DFT results

Crystal; Space group; System; experiment; Theory; Remark; Result
Al4GaN5 (110); I4/m, tetragonal; 4.6 Å thick; -; DFT (r2SCAN); -; surface electron affinity 3.44 eV
CuInMg2S4 (101); I-42m, tetragonal; top layer half a plane of Cu, then S, from the bulk band edges; -; DFT (r2SCAN); -; surface electron affinity 4.02 eV
Mn3Nb6O11; P-3m1; (10-10) surface, ending in half a plane of O over MnO, from the bulk band edges; -; hybrid DFT (HSE06); -; surface electron affinity 3.08 eV
Na2O3Pd (001); C2/m, monoclinic; top layer half a plane of Na, then 3 O, from the bulk band edges; -; hybrid DFT (HSE06); The ionisation energy lies outside the usual range, so it may be wrong; surface electron affinity -0.24 eV
VFe4AlSi2; R-3m; (10-11) surface, ending in Al over Fe, from the bulk band edges; -; DFT (r2SCAN); -; surface electron affinity 3.23 eV
IrKS2 (11-20); P-3m1, trigonal; 11.0 Å thick; -; HSE12+SOC; -; surface electron affinity 2.31 eV
CdHg2S3 (100); Cmc21, orthorhombic; top layer HgS, then CdS, from the bulk band edges; -; r2SCAN+rVV10; -; surface electron affinity 4.89 eV
β-Cu2O7P2 (001); -; top layer half a plane of Cu, then 2 O, from the bulk band edges; -; hybrid DFT (HSE06); -; surface electron affinity 4.08 eV
GeLi2O4Rb2 (101); P-1, triclinic; top layer Li, then 2 Rb, from the bulk band edges; -; DFT (r2SCAN); -; surface electron affinity -0.15 eV
ClO3PbV (001); Pnma, orthorhombic; top layer O, then PbO2, from the bulk band edges; -; r2SCAN+rVV10; -; surface electron affinity 5.41 eV
Ag2GeMgO4 (100); I-4, tetragonal; 10.0 Å thick; -; DFT-LDA; -; surface electron affinity 5.68 eV
Rb2Cu(H2P2O7)2·2H2O (100); P-1, triclinic; top layer H (out of HO), then O (out of HO) and Rb, from the bulk band edges; -; hybrid DFT (HSE06); -; surface electron affinity 2.65 eV
Mg2GeO4; Fddd; (001) surface, 8.1 Å film; -; HISS; -; surface electron affinity 2.95 eV
PbS (011); Pnma, orthorhombic; top layer Pb, then S, from the bulk band edges; PbS (Fm-3m): surface electron affinity = 4.6 eV (300 K); r2SCAN+rVV10; -; surface electron affinity 3.39 eV
CdO (0001); P63/mmc, hexagonal; 9.5 Å thick; -; HSE12; doubtful: this k-mesh is coarse for a metal; surface electron affinity 4.14 eV
C15H16AgN3O3S (100); P-1, triclinic; top layer H (out of CH3S), then half a plane of H, C, half a plane of H, CH2S (out of CH3S) and C, from the bulk band edges; -; hybrid DFT (HSE06); -; surface electron affinity 1.78 eV
Rb2TlBr3; Immm; (001) surface, 7.2 Å film; -; DFT (PBEsol); -; surface electron affinity 1.30 eV
Ba3GeO (001); Pnma, orthorhombic; top layer 2 Ba, then Ba, from the bulk band edges; -; r2SCAN+rVV10; -; surface electron affinity 1.45 eV
half-Heusler ScNiBi; F-43m; (100) surface, ending in ScBi over Ni, from the bulk band edges; -; hybrid DFT (HSE06); -; surface electron affinity 3.32 eV
thortveitite-type In2O7Si2 (001); -; top layer half a plane of In, then 2 O, from the bulk band edges; -; hybrid DFT (HSE06); -; surface electron affinity 4.21 eV
C26H36Cd2N2S6 (-111); P-1, triclinic; top layer H (out of HS), then H, C (out of CH), half a plane of H, H (out of CH), H2S, C, S (out of HS) and CdNH2, from the bulk band edges; -; r2SCAN+rVV10; -; surface electron affinity 1.93 eV
CrF4Mn (010); P21/c, monoclinic; top layer F, then F and MnCr, from the bulk band edges; -; hybrid DFT (HSE06); -; surface electron affinity 2.37 eV
Na2P2Th (10-11); P-3m1, trigonal; 10.1 Å thick; -; HSEsol; -; surface electron affinity 2.05 eV
orthorhombic BaO3Pu (010); -; top layer O, then Pu, from the bulk band edges; -; DFT (r2SCAN); -; surface electron affinity 2.31 eV
HfS3Se3Sn2; -; Pb atom occupying a Sn lattice site (Pb_{Sn}) (next to 4 S and 2 Se) in a sheet, x_Pb = 10%; -; HISS; -; electron affinity 5.61 eV
YInSe2; R3m; (11-20) surface, 8.1 Å film; -; EV93; -; surface electron affinity 2.48 eV
BaCF (010); C2/m, monoclinic; 4.3 Å thick; -; hybrid DFT (HSE06); -; surface electron affinity 0.95 eV
AuNaO2 (100); Cmcm, orthorhombic; 9.0 Å thick; -; r2SCAN+D4; -; surface electron affinity 3.81 eV
Ca2NiRuO6; C2/m; (001) surface, ending in half a plane of Ni over O, from the bulk band edges; -; hybrid DFT (HSE06); -; surface electron affinity 4.23 eV
InSbSnTe4; -; 2D sheet; -; DFT-LDA; doubtful; electron affinity 4.68 eV
AlCsH2 (100); Cmcm, orthorhombic; 5.9 Å thick; -; vdW-DF; -; surface electron affinity 0.57 eV
Cu4NiSi2S7; P1; (-111) surface, ending in Cu over S and SiS, from the bulk band edges; -; hybrid DFT (HSE06); -; surface electron affinity 4.52 eV